Computed values

[r2SCAN] Sc₄YO (Cmcm): nearest neighbours (Sc–O) = 2.20 Å, nearest neighbours (Y–Sc) = 2.93 Å
[r2SCAN+U] PuMgTlCl₆ (P-31c): nearest neighbours (Mg–Cl) = 2.52 Å, nearest neighbours (Pu–Cl) = 2.74 Å, nearest neighbours (Tl–Cl) = 3.22 Å
[r2SCAN] FrPtS₂O₈ (P-1): nearest neighbours (S–O) = 1.44 Å, nearest neighbours (Pt–O) = 1.96 Å, nearest neighbours (Fr–O) = 3.23 Å
[r2SCAN+rVV10] C₂H₆AuO₂PS₂ (P-1): nearest neighbours (H–C) = 1.09 Å, nearest neighbours (C–O) = 1.45 Å, nearest neighbours (P–O) = 1.57 Å, nearest neighbours (P–S) = 2.01 Å, nearest neighbours (Au–S) = 2.30 Å
[r2SCAN] ZrPt9Sb2 (P4/mmm): nearest neighbours (Pt–Pt) = 2.80 Å, nearest neighbours (Zr–Pt) = 2.80 Å, nearest neighbours (Pt–Sb) = 2.81 Å
[r2SCAN+U+rVV10] Ni(UO₂)₂(AsO₄)₂·12H₂O (P-1): nearest neighbours (H–O) = 0.97 Å, nearest neighbours (As–O) = 1.68 Å, nearest neighbours (U–O) = 1.79 Å, nearest neighbours (Ni–O) = 2.05 Å
[r2SCAN] InNi₂La₅ (I4/mcm): nearest neighbours (Ni–Ni) = 2.80 Å, nearest neighbours (La–Ni) = 2.95 Å, nearest neighbours (La–In) = 3.45 Å
[r2SCAN] RuY₃La (P-1): nearest neighbours (La–Ru) = 2.55 Å, nearest neighbours (Y–Ru) = 2.80 Å
[r2SCAN] Zn₃Co (P6₃/mmc): nearest neighbours (Zn–Zn) = 2.58 Å, nearest neighbours (Co–Zn) = 2.60 Å
[r2SCAN] Pd₉VSb₂ (P4/mmm): nearest neighbours (Pd–Pd) = 2.74 Å, nearest neighbours (V–Pd) = 2.74 Å, nearest neighbours (Pd–Sb) = 2.81 Å
[r2SCAN] AgRbFr₂F₆ (Fm-3m): nearest neighbours (Ag–F) = 2.08 Å, nearest neighbours (Rb–F) = 2.66 Å, nearest neighbours (Fr–F) = 3.36 Å
[r2SCAN+U] MnAg₃F₈ (C222): nearest neighbours (Mn–F) = 1.81 Å, nearest neighbours (Ag–F) = 2.15 Å
[r2SCAN] ZnPd₈Sb₂ (C2/m): nearest neighbours (Pd–Zn) = 2.58 Å, nearest neighbours (Pd–Sb) = 2.61 Å
[r2SCAN] Mo₂CoS₄ (C2/c): nearest neighbours (Co–S) = 2.35 Å, nearest neighbours (Mo–S) = 2.35 Å
[r2SCAN] TiBaS₃ (Cmc2₁): nearest neighbours (Ti–S) = 2.25 Å, nearest neighbours (Ba–S) = 3.37 Å
[r2SCAN] BiAu₅Ag₆ (Cmmm): nearest neighbours (Au–Au) = 2.82 Å, nearest neighbours (Ag–Au) = 2.87 Å, nearest neighbours (Ag–Ag) = 2.88 Å, nearest neighbours (Au–Bi) = 3.00 Å
[r2SCAN+U] Li₄Mn₃SnP₄O₁₆ (Pm): nearest neighbours (P–O) = 1.52 Å, nearest neighbours (Li–O) = 2.04 Å, nearest neighbours (Mn–O) = 2.10 Å, nearest neighbours (Sn–O) = 2.23 Å
[r2SCAN+rVV10] Sb₂Po₂S (R-3m): nearest neighbours (Sb–S) = 2.93 Å, nearest neighbours (Sb–Po) = 3.05 Å
[r2SCAN] ZnMnRbH₆ (P-6m2): nearest neighbours (Mn–H) = 1.62 Å, nearest neighbours (Zn–H) = 1.84 Å, nearest neighbours (Rb–H) = 2.89 Å
[r2SCAN] Pd₉La₂Ba (R-3m): nearest neighbours (Pd–Pd) = 2.72 Å, nearest neighbours (La–Pd) = 3.08 Å, nearest neighbours (Ba–Pd) = 3.17 Å
[r2SCAN] FeMnZrP₂ (I-4m2): nearest neighbours (Fe–P) = 2.18 Å, nearest neighbours (Mn–P) = 2.18 Å, nearest neighbours (Zr–P) = 2.92 Å
[r2SCAN] VNi2P2 (P-3m1): nearest neighbours (Ni–P) = 2.17 Å, nearest neighbours (V–P) = 2.52 Å
[r2SCAN] Ag12In3Sn (P4/mmm): nearest neighbours (Ag–Ag) = 2.96 Å, nearest neighbours (Ag–In) = 2.96 Å, nearest neighbours (Ag–Sn) = 2.96 Å
[r2SCAN+rVV10] CrTeSe (P2₁/m): nearest neighbours (Cr–Se) = 2.47 Å, nearest neighbours (Cr–Te) = 2.71 Å